Computed values

[r2SCAN+U] monoclinic Cr2P5O16 [P2/c]: E_above_hull = 9 meV per atom, D_calc = 2.77 g/cm^3
[r2SCAN] monoclinic CdHf2O5 [Cc], (11-1) facet: γ_surf = 1.26 J/m²
[r2SCAN+rVV10] glassy Zr0.69Si0.25Hf0.06O2 (remark: a learned potential made the glass): site-averaged Hf Born charge = 4.97 e, site-averaged O Born charge = -2.36 e, site-averaged Si Born charge = 3.63 e, site-averaged Zr Born charge = 5.08 e
[r2SCAN] orthorhombic Mg2Pd5As [Pbam]: elastic stiffness C44 = 46.2 GPa, elastic stiffness C55 = 47.3 GPa, elastic stiffness C66 = 25.5 GPa
[r2SCAN] tetragonal CaNiSi3 [I4mm]: D_calc = 3.816 g/cm^3, mean nearest-neighbour distance = 2.421 angstrom, a-axis lattice constant = 4.061 angstrom, unit cell dimension c = 9.659 angstrom, average distance from the Ni site to its 5 nearest neighbors = 2.282 angstrom
[PET-MAD-S 1.6 (machine-learned potential)] rhombohedral In3Al2N4As [R3m]: modulus of rigidity (Hill average) = 47.27 GPa, VRH Young's modulus = 126.0 GPa, second-order elastic constant C11 = 190.5 GPa, second-order elastic constant C12 = 89.82 GPa, second-order elastic constant C13 = 80.55 GPa, second-order elastic constant C33 = 254.1 GPa
[r2SCAN+rVV10] orthorhombic Cs2BeCrSe4 [Fddd]: average electron effective mass = 2.80 mₑ
[r2SCAN] rhombohedral CuV3(PO4)6 [R3]: 2p-projected electron count per O site in the occupied bands = 4.9, occupied O 2p band centre relative to the VBM = -3.06 eV
[r2SCAN] rhombohedral Cs2ScU3O12 [R-3m]: 5f-projected electron count per U site in the occupied bands = 2.5, band center ε_5f − EF of occupied U states = -1.85 eV, 2p-projected electron count per O site in the occupied bands = 4.6, band center ε_2p − EF of occupied O states = -2.04 eV
[r2SCAN+U] Bi4Mn3ScO12 [C2]: elastic stiffness C11 = 188 GPa, elastic stiffness C12 = 49.7 GPa, elastic stiffness C13 = 81.7 GPa, elastic stiffness C22 = 140 GPa, elastic stiffness C23 = 43.9 GPa, elastic stiffness C33 = 245 GPa
[r2SCAN with spin–orbit coupling] CrCo2ZnC [P4/mmm]: m_orb(Co) for M ∥ c = 0.036 μB, m_orb(C) for M ∥ c = -0.003 μB, orbital moment of Co for a-axis magnetisation = 0.057 μB, orbital moment of C for a-axis magnetisation = 0.001 μB
[r2SCAN] tetragonal Ag2CdSnTe4 [I-42m], (001) facet (remark: may be polar): γ_surf = 0.63 J/m²
[r2SCAN] tetragonal Ti2PdSn [I4/mmm]: d(log moment)/d(log volume) = 0.10
[r2SCAN] monoclinic SnBF4 [P21/c] (remark: elastically unstable): elastic stiffness C44 = -4.1 GPa, elastic stiffness C55 = 11.0 GPa, elastic stiffness C66 = 14.9 GPa, elastic stiffness C15 = -3.7 GPa, elastic stiffness C25 = 6.7 GPa, elastic stiffness C35 = -3.8 GPa
[r2SCAN] monoclinic Dy2ScAlO6 [P21/c]: D_calc = 7.33 g/cm^3, energy above the convex hull of competing phases = 26 meV per atom
[r2SCAN+rVV10] tetragonal AgHg2BSe4 [I-4]: E_above_hull = 49 meV per atom, energy of cohesion = 2.88 eV atom⁻¹, D_calc = 7.31 g/cm^3, heat of formation with spin-orbit effects included = -0.168 eV atom⁻¹
[r2SCAN] tetragonal Ag2GaBSe4 [I-4]: elastic stiffness C16 = 0.9 GPa
[r2SCAN shifted to the HSE06 gap] La2W3O12 [C2/c]: refractive index n (λ → ∞) = 1.98, high-frequency dielectric constant = 3.92, n(589 nm) = 2.02, long-wavelength birefringence = 0.052, Δn(589 nm) = 0.056, Abbe number Vd = 34
[r2SCAN+rVV10] monoclinic Cs2RbKI4 [P2/m]: electric field gradient (EFG) Vzz at rubidium nuclei = 0.95 ×10²¹ V/m², (Vxx − Vyy)/Vzz at the Rb site = 0.38, Rb quadrupolar coupling constant CQ (absolute value) = 3.06 MHz, Rb NQR frequency ν_NQR (highest line) = 1.57 MHz, electric field gradient (EFG) Vzz at potassium nuclei = 0.28 ×10²¹ V/m², (Vxx − Vyy)/Vzz at the K site = 0.31
[r2SCAN+rVV10 shifted to the HSE06 gap] orthorhombic Cs2Na2ZrTe4 [C222]: refractive index n (λ → ∞) = 2.16, high-frequency dielectric constant = 4.67, n(589 nm) = 2.37, long-wavelength birefringence = 0.077, Δn(589 nm) = 0.119, absorption threshold for vertical transitions at α = 1 μm⁻¹ = 2.74 eV
[r2SCAN] tetragonal SmOs4B4 [P42/n]: ε2 at 0.5 eV excluding the intraband (Drude) term = 17, ε2 at 0.75 eV excluding the intraband (Drude) term = 16, ε2 at 1 eV excluding the intraband (Drude) term = 16, ε2 at 1.25 eV excluding the intraband (Drude) term = 22, ε2 at 1.5 eV excluding the intraband (Drude) term = 20, ε2 at 2 eV excluding the intraband (Drude) term = 18
[r2SCAN+U] Ba4NiFe3O12 [R-3m]: cell volume per atom = 12.9 Å³/atom
[r2SCAN] BaNiSi [Cmce]: E_f = -0.53 eV atom⁻¹
[SevenNet-l3i5+D3(BJ) (machine-learned potential)] monoclinic MgB2F8 [C2/m], 2D sheet, thickness 1 layer: E_f = -3.08 eV atom⁻¹